SnSi3 (P-4m2); PW91; volume of the unit cell 95.41 Å³; number of formula units Z 1